Q: What does r²SCAN give for cubic double perovskite Sr2CdWO6 in Fm-3m?
A: The unit cell volume (Z = 4) is 556.7 Å³.

Task: estimate the PBEsol result for PtAs in P63/mmc, #194.
Answer: unit cell volume (4 atoms) 70.31 Å³

Q: What does r2SCAN+rVV10 give for GdNaCl4 in P-1, #2?
A: The unit cell volume (12 atoms) is 297.7 Å³.

Task: estimate the r2SCANh result for Nb2Sr4O9 in P63/m, #176.
Answer: unit cell volume 467.7 Å³ and number of formula units Z 2